DFT results

Cu2In3Sn (Fmm2)
functional: DFT-r2SCAN
net magnetic moment: 0.00 μB per formula unit

LiFeO3 (R-3)
functional: LDA+U
net magnetic moment: 0.00 μB per formula unit

HgMnS2 (R3m)
functional: DFT-r2SCAN
net magnetic moment: 0.00 μB per formula unit

SrNiN (Pnma)
functional: r2SCAN+rVV10
net magnetic moment: 0.00 μB per formula unit

Hg2CdZnSeS3 (Pmm2)
functional: r2SCAN+rVV10
net magnetic moment: 0.00 μB per formula unit

MnPt5Ga4 (P4/mmm)
functional: DFT-HSE06
remark: another spin order may be lower
net magnetic moment: 4.59 μB per formula unit

RbPaCl6 (F-43m)
functional: DFT-r2SCAN
net magnetic moment: 0.00 μB per formula unit

PtSnO (P21)
functional: r2SCAN+rVV10
net magnetic moment: 0.00 μB per formula unit